Computed values

NiAs-type MgTe (P63/mmc, no. 194), -1.5% (11-20) biaxial strain by AM05 → lowest Γ-point phonon frequency excluding acoustic modes (imaginary reported as negative) 97.18 cm-1, average high-frequency dielectric constant 9.034, directionally averaged long-wavelength refractive index 3.006
PtMo2S3Se3 (P3m1, no. 156) by r2SCAN+rVV10 → lowest Γ-point phonon frequency excluding acoustic modes (imaginary reported as negative) 23.75 cm-1